Calculated properties

the thallium manganese sulfide TlMn₃S₅ [P1̄] was studied in DFT (r2SCAN), where its E_hull equals 0.0 meV atom⁻¹, its E_coh equals 3.79 eV atom⁻¹, its DOS at the Fermi level equals 0.12 per eV per atom, its unenhanced Sommerfeld coefficient γ equals 2.61 mJ/(mol K²), its crystallographic density D_x equals 4.89 g/cm^3 and its spin-orbit-corrected formation energy per atom equals -0.823 eV atom⁻¹.
the Ca-Ir-Ga compound Ca₂Ir₃Ga [R3̄m] was studied in DFT (r2SCAN), where its E_hull equals 18 meV atom⁻¹, its E_coh equals 5.32 eV atom⁻¹, its DOS at the Fermi level equals 0.65 per eV per atom, its unenhanced Sommerfeld coefficient γ equals 9.18 mJ/(mol K²), its crystallographic density D_x equals 11.31 g/cm^3 and its spin-orbit-corrected formation energy per atom equals -0.589 eV atom⁻¹.